| Crystal | Symmetry | System | Method | Remark | Result |
|---|---|---|---|---|---|
| monoclinic CsEu<sub>2</sub>I<sub>5</sub> | P2<sub>1</sub>/c | - | HSE06 | - | theoretical least direct gap 3.57 eV; theoretical band gap with spin-orbit coupling 3.24 eV |
| tetragonal BeSc<sub>2</sub>SiN<sub>4</sub> | I-42m | - | DD-r2SCANH | - | theoretical smallest direct gap 4.352 eV |
| tetragonal Nb<sub>2</sub>MnPd<sub>9</sub> | P4/mmm | - | r2SCAN | - | net magnetic moment 0.00 μB/atom |
| rhombohedral Zn<sub>2</sub>MnF<sub>6</sub> | R3 | - | r2SCAN+U | - | site moments (Mn) 4.22 μB |
| tetragonal SrRhAgGe | P4/nmm | - | r2SCAN | - | field gradient Vzz (Ag) 13.0 ×10²¹ V/m²; field gradient's asymmetry (Ag) 0.00; field gradient Vzz (Ge) -0.52 ×10²¹ V/m²; field gradient's asymmetry (Ge) 0.00; quadrupole coupling size (Ge) 2.45 MHz; highest NQR line (Ge) 0.408 MHz |
| tetragonal Cs<sub>2</sub>(N<sub>3</sub>)Br | P4/mbm | electron carriers | r2SCAN with spin–orbit coupling | - | Seebeck coefficient at 600 K (doping 1e+18 per cm³) -551 μV/K; Seebeck coefficient at 600 K (doping 1e+19 per cm³) -354 μV/K; Seebeck coefficient at 600 K (doping 1e+20 per cm³) -174 μV/K; Seebeck coefficient at 600 K (doping 1e+21 per cm³) -78 μV/K |
| rhombohedral Sc<sub>8</sub>N<sub>5</sub> | R-3m | - | r2SCAN | - | shear modulus 69.4 GPa; Young's modulus 175 GPa; Poisson ratio 0.26; density 3.77 g/cm³; hydrostatic bulk modulus 121 GPa; universal anisotropy index 2.0 |
| CuVO4 | Imma | at 600 K | r2SCAN+rVV10 | - | isochoric heat capacity 3.54 MJ/(m³ K) |
| beta-Zn<sub>2</sub>V<sub>2</sub>O<sub>7</sub> | - | - | PBEsol | doubtful | hole mass (harmonic mean over directions) 2.442 m_e |
| trigonal Fr<sub>2</sub>TcF<sub>6</sub> | P-3m1 | - | r2SCAN | - | Curie Weiss temperature -2.0 K |
| rhombohedral CsTmS<sub>2</sub> | R-3m | praseodymium atom occupying a thulium lattice site (PrTm), in the growth that favours it most | r2SCAN+rVV10 with HSE06 band edges | - | formation energy with Fermi level in mid gap 0.15 eV |
| orthorhombic Cr<sub>2</sub>RhTe<sub>4</sub> | Fdd2 | - | r2SCAN | - | net magnetic moment 1.00 μB/atom |
| ScHf3Si4 | Pm | - | r2SCAN | - | states at Fermi level with spin-orbit coupling 0.41 per eV per atom; cohesive energy with spin-orbit coupling 5.93 eV/atom |
| cubic CaYCuAg | F-43m | - | r2SCAN | - | states at the Fermi level per eV per atom of its element (Ca 3d) 0.55; states at the Fermi level per eV per atom of its element (Y 4d) 1.21; states at the Fermi level per eV per atom of its element (Cu 3d) 0.11; states at the Fermi level per eV per atom of its element (Ag 4d) 0.062 |
| Cs3Na2LaBr9 | P-3m1 | - | r2SCAN+rVV10 | - | volume 36.8 Å³/atom |
| MgCo2Ga | P4/mmm | - | r2SCAN | - | nearest neighbours (Co–Ga) 2.56 Å; nearest neighbours (Mg–Co) 2.56 Å |
| trigonal Hf<sub>2</sub>RhCu<sub>3</sub>Al<sub>2</sub> | P3m1 | - | PBEsol | - | volume 15.2 Å³/atom |
| orthorhombic MgCdTe<sub>2</sub> | Pmn2<sub>1</sub> | tellurium monovacancy (VTe), site 2a at 0 0.41 0.88 | r2SCAN+rVV10 with HSE06 band edges | further charges may be stable | transition level above valence band (+2/0) 0.96 eV; transition level below conduction band (+2/0) 1.39 eV; transition level above valence band (0/-2) 1.97 eV; transition level below conduction band (0/-2) 0.38 eV |
| tetragonal BeZn<sub>2</sub>HgTe<sub>4</sub> | P-42m | - | HSE06 | doubtful | mean electron effective mass 0.15 m_e |
| amorphous Co86Nb14 | - | - | r2SCAN | a learned potential made the glass; some cells are partly ordered | harmonic heat capacity (100 K) 0.223 J/(g K); harmonic heat capacity (150 K) 0.296 J/(g K); harmonic heat capacity (200 K) 0.332 J/(g K); harmonic heat capacity (250 K) 0.351 J/(g K); harmonic heat capacity (300 K) 0.363 J/(g K); harmonic heat capacity (400 K) 0.375 J/(g K) |
| SrCaSi | Pnma | Li on Ca's site, in the growth that favours it most | r2SCAN with HSE06 band edges | - | formation energy with Fermi level at valence band top (charge 0) 0.81 eV; formation energy with Fermi level at valence band top (charge -1) 0.82 eV |
| orthorhombic La<sub>5</sub>Al<sub>2</sub>Ge<sub>2</sub> | Cmce | - | r2SCAN | - | electrons per atom (filled shells, La 5d) 2.0; band centre from the Fermi level (filled shells, La 5d) -1.44 eV; electrons per atom (filled shells, La 4f) 0.1; band centre from the Fermi level (filled shells, La 4f) -0.85 eV; electrons per atom (filled shells, Al 3p) 2.2; band centre from the Fermi level (filled shells, Al 3p) -1.15 eV |
| tetragonal YZnAsO | P4/nmm | arsenic monovacancy (VAs) | r2SCAN with HSE06 band edges | further charges may be stable | zero phonon line (hole capture at charge -1) 1.07 eV; relaxation energy (hole capture at charge -1) 0.75 eV |
| rhombohedral HgSnSe | R3m | - | HSE06 | - | theoretical least direct gap 1.79 eV; theoretical band gap with spin-orbit coupling 1.54 eV; theoretical least direct gap with spin-orbit coupling 1.74 eV |